First-principles data

Formula	Space group	System	Theory	Remark	Defect formation energy at mid-gap [eV]
orthorhombic HgZn2S3	Fdd2	mercury vacancy (V_{Hg}), at the defect's most favorable μ limit	r2SCAN with HSE06 band edges	-	1.56
cubic Y2O3	Ia-3	F on O's site, in the growth that favours it most	r2SCAN with HSE06 band edges	further charges may be stable	-1.47
rhombohedral MgZnSeS	R3m	chromium-on-magnesium substitution (Cr_{Mg}), at the defect's most favorable μ limit	r2SCAN with HSE06 band edges	-	0.80
hexagonal CdS	P6_3mc	dysprosium-on-cadmium substitution (Dy_{Cd}), Wyckoff position 2b at (1/3, 2/3, 0.17), growth conditions that minimize the defect formation energy	r2SCAN+rVV10 with HSE06 band edges	-	0.30
rhombohedral SbI3	R-3	Cr on Sb's site, in equilibrium with the phases into which the crystal would decompose	r2SCAN+rVV10 with HSE06 band edges	-	0.22
ilmenite-type ZnTiO3	-	zinc-on-titanium antisite defect (Zn_{Ti}), at the defect's most favorable μ limit	r2SCAN with HSE06 band edges	-	1.12
Rb2SbB3O8	P21/c	Dy on Rb's site, site 4e at 0.21 0.1 0.42, in the growth that favours it most	r2SCAN with HSE06 band edges	further charges may be stable	2.67
tetragonal SrBiS2F	P4/nmm	lanthanum-on-strontium substitution (La_{Sr}), at the defect's most favorable μ limit	r2SCAN+rVV10 with HSE06 band edges	further charges may be stable; By its imaginary polar vibration the perfect crystal would distort at 0 K, and these numbers are for the undistorted form; Its formation energy is below zero at every Fermi level, so either the crystal takes up this defect in bulk, or a competing phase that would limit it isn't listed	-0.95
monoclinic C8H20Cl4N2Pb	P2_1/c	sulfur-on-chlorine substitution (S_{Cl}), Wyckoff 4e, x = 0.04, y = 0.69, z = 0.22, equilibrated with the competing phases the compound would decompose into	r2SCAN+rVV10 with HSE06 band edges	further charges may be stable; By its imaginary polar vibration the perfect crystal would distort at 0 K, and these numbers are for the undistorted form	0.47
trigonal Rb2TbYO4	P-3m1	magnesium-on-yttrium substitution (Mg_{Y}), at the defect's most favorable μ limit	r2SCAN with HSE06 band edges	-	0.51
monoclinic Sr5Ge2N6	C2/c	germanium-on-nitrogen antisite defect (Ge_{N}), 8f position, fractional coordinates 0.22, 0.07, 0.44, with the compound's decomposition products as reservoirs	r2SCAN with HSE06 band edges	further charges may be stable	2.55
tetragonal Cu2MgO4	I4_1/a	chromium-on-magnesium substitution (Cr_{Mg}), reservoirs: phases into which the host would decompose	r2SCAN with HSE06 band edges	further charges may be stable	1.70
AsS2	P21	O on S's site, site 2a at 0.32 0.51 0.44, in the growth that favours it most	r2SCAN+rVV10 with HSE06 band edges	further charges may be stable	0.33
orthorhombic perovskite YGaO3	-	oxygen self-interstitial (O_{i}), at the defect's most favorable μ limit	r2SCAN with HSE06 band edges	-	3.56
triclinic In4Sn3O12	P1	indium vacancy (V_{In}), under growth conditions most conducive to the defect, on the 1a site at (0, 0, 0)	r2SCAN with HSE06 band edges	-	4.76
Ga2Te3	Cc	F on Te's site, site 4a at 0.13 0.42 0.36, in the growth that favours it most	r2SCAN+rVV10 with HSE06 band edges	-	1.32